{"compound": "Pd6Se", "space_group": "Pnma", "system": "(110) surface plane", "method": "the study of adsorption in HSE06+D4 (starting from r2SCAN's structures)", "E_ads(C) from HSE06+D4 [eV]": 1.19}